Within r²SCAN with HSE06 band edges, Y vacancy in Y3ScO6 [Cmc21] (site 8b at 0.2 0.39 0.05, in the growth that favours it most) is found to have a formation energy with Fermi level in mid gap of 2.02 eV.

Within PBEsol+DMFT, Ta5VIrSb [#25] is found to have a largest lasting moment of a d shell in the paramagnet of 0.512 μB, a largest instantaneous moment of a d shell of 1.942 μB and a mass enhancement of the quasiparticles of 1.152.

Within r2SCAN meta-GGA, K3CmV2O8 [#11] is found to have an electrons per atom (filled shells, V 3d) of 3.0, a band centre from the valence band top (filled shells, V 3d) of -3.41 eV, an electrons per atom (filled shells, O 2p) of 4.9 and a band centre from the valence band top (filled shells, O 2p) of -2.36 eV.

Within r²SCAN+D3(BJ), As_Se (site 2 of 4) in HfZrSn2Se8 [#164] (1/24 substitution) is found to have a lattice constant a of 3.784 Å, a lattice constant c of 24.94 Å, a mean distance from the doped site to its 3 nearest neighbours of 2.718 Å and a change in volume per atom of -0.159 %.

The (100) surface of CaC2O4 [#53] (terminated by 2 O, with C beneath, from the bulk band edges) was studied in r2SCAN meta-GGA, where its surface ionization energy equals 7.40 eV.

Within r²SCAN with spin–orbit coupling, CaBe2P2 [#164] (remark: The undoped crystal's own electrons and holes change the coefficient by 10 μV/K or more up to 10¹⁸ per cm³ at 900 K, and the second set's often at heavier doping and lower temperature too. Those values hang on the gap, and on giving electrons and holes the same relaxation time. r2SCAN usually makes a gap too narrow. HSE06 gives these bands a gap of 1.36 eV) is found to have a undoped conductivity over relaxation time (a, 600 K) of 0.0012 ×10¹⁸ per Ω m s, a undoped conductivity over relaxation time (a, 900 K) of 0.051 ×10¹⁸ per Ω m s, a undoped conductivity over relaxation time (c, 600 K) of 0.00032 ×10¹⁸ per Ω m s and a undoped conductivity over relaxation time (c, 900 K) of 0.014 ×10¹⁸ per Ω m s.

amorphous Ti58Ca24La12W6 was studied in r2SCAN meta-GGA (remark: a learned potential made the glass; the alloy has partly unmixed), where its harmonic heat capacity (100 K) equals 0.263 J/(g K), its harmonic heat capacity (150 K) equals 0.318 J/(g K), its harmonic heat capacity (200 K) equals 0.343 J/(g K), its harmonic heat capacity (250 K) equals 0.356 J/(g K), its harmonic heat capacity (300 K) equals 0.364 J/(g K) and its harmonic heat capacity (400 K) equals 0.372 J/(g K).

Tl2MgVCl6 [#14] was studied in r²SCAN+U, where its field gradient Vzz (V) equals 0.083 ×10²¹ V/m², its field gradient's asymmetry (V) equals 0.31, its quadrupole coupling size (V) equals 0.104 MHz and its highest NQR line (V) equals 0.022 MHz.

Sn7C [#6] was studied in HSE06 hybrid DFT (remark: doubtful: it includes the strain energy of another functional's geometry), where its formation energy equals 0.44 eV/atom.

TiTaCAs [#164] was studied in r2SCAN meta-GGA, where its resistivity times mean free path along worst axis equals 33.7 ×10⁻¹⁶ Ω m².

Within r2SCAN meta-GGA, Y10Ge3As3 [#189] is found to have a shear modulus of 51.7 GPa, a Young's modulus of 127 GPa, a Poisson ratio of 0.23, a density of 5.62 g/cm³, a hydrostatic bulk modulus of 75.8 GPa and a universal anisotropy index of 0.08.

Within r2SCAN meta-GGA, TiWMn2 [#123] is found to have a states at the Fermi level per eV per atom of its element (Ti 3d) of 0.14, a states at the Fermi level per eV per atom of its element (W 5d) of 0.14 and a states at the Fermi level per eV per atom of its element (Mn 3d) of 0.21.

chalcopyrite MgSnAs2 was studied in HSE06 with spin–orbit coupling, where its undoped Seebeck coefficient with scattering by density of states (900 K) equals -698 μV/K.

MgSc2S4 [#227] (for T = 600 K) was studied in r2SCAN meta-GGA, where its frequency below which heat is carried in 100 nm grains (50%) equals 71 cm-1 and its frequency below which heat is carried in 100 nm grains (90%) equals 230 cm-1.

Zr36BeAl17C18 [#187] was studied in r2SCAN meta-GGA, where its volume equals 17.4 Å³/atom.

Ba6PdPtIn [#149] was studied in r2SCAN meta-GGA, where its mean Bader charge (Ba) equals 0.98 e, its mean Bader charge (Pd) equals -1.78 e, its mean Bader charge (Pt) equals -1.95 e and its mean Bader charge (In) equals -2.15 e.